DFT results

Compound  Symmetry  Case  Functional  Result
Ti$_{2}$WSi$_{2}$  P4/mbm  -  r²SCAN  permittivity at 633 nm (ε1) 3.8; permittivity at 633 nm (ε2) 19
K$_{3}$NpF$_{8}$  I4/mmm  -  r2SCAN+U  calculated least direct gap 1.64 eV; calculated band gap with spin-orbit coupling 1.55 eV
cubic Sc2O3  Ia-3  N on O's site next to interstitial H  r²SCAN  metastable transition level above valence band (+4/+3) 0.22 eV; metastable transition level above valence band (+3/+2) 0.58 eV; metastable transition level above valence band (+2/+1) 0.72 eV; metastable transition level above valence band (+1/0) 0.37 eV; metastable transition level above valence band (-1/-2) 2.71 eV
LiCuPdCl$_{6}$  P4$_{2}$nm  -  r²SCAN  hole mass (in the ab plane) 3.1 m_e
In$_{2}$GaTe$_{2}$Se  P$\bar{3}$m1  -  r²SCAN  lattice constant a 4.235 Å; lattice constant c 10.37 Å; density 6.531 g/cm³; mean distance to the nearest neighbour 2.970 Å; shortest distance from In to its first shell of neighbours 2.960 Å; longest distance from In to its first shell of neighbours 3.044 Å
Cs$_{4}$RbKP$_{2}$  P$\bar{6}$m2  -  HSE06  calculated band gap 0.6 eV
AgZnInTe$_{3}$  Cm  -  r2SCAN+rVV10 and r2SCAN  mean electronic permittivity 9.14
AgIn$_{3}$Se$_{5}$  P1  -  HSE06 + SOC  undoped conductivity over relaxation time (900 K) 0.0017 ×10¹⁸ per Ω m s
Hf$_{6}$FePt$_{2}$  Amm2  -  r²SCAN  unscreened plasma energy of free electrons 2.44 eV; least unscreened plasma energy over polarisations 1.60 eV; lowest plasmon 15.32 eV; plasmonic quality −ε1/ε2 at 633 nm 0.03; sunlight absorbed by an opaque piece 40 %; daylight through a 10 nm film 24 %
B2 NiMn  Pm$\bar{3}$m  +0.5% isotropic strain within the (001) plane  PBEsol  net magnetic moment 2.1 μB per atom
La2NiGe  Pnma  -  r²SCAN  colour CIELAB (L*) 76; colour CIELAB (a*) 1; colour CIELAB (b*) 1; colour CIELAB (C*) 2
MgCr2O4  Cmcm  -  vdW-DF-cx  isotropic shear modulus 102 GPa; isotropic Young's modulus 261 GPa; isotropic Poisson's ratio 0.277; elastic constant C11 348 GPa; elastic constant C12 118 GPa; elastic constant C13 75.0 GPa